orthorhombic CrN (space group Cmcm, orthorhombic) by DFT (r2SCAN) → B/G ratio 1.33, longitudinal sound velocity 9.25 km s⁻¹, shear-wave speed c_s 5.67 km s⁻¹, average speed of sound 6.26 km s⁻¹, Debye temperature T_D 901 K, minimum lattice thermal conductivity κ_min 2.7 W/(m K)